[derived from AMSET without the carriers' screening of phonons (r2SCAN's bands fitted to HSE06's, with spin-orbit coupling), and from the phonons' Boltzmann equation (r2SCAN)] LaGaOSe2 (space group Pca21): maximum n-type thermoelectric figure of merit at 900 K (κ_L scaled from 300 K) = 0.112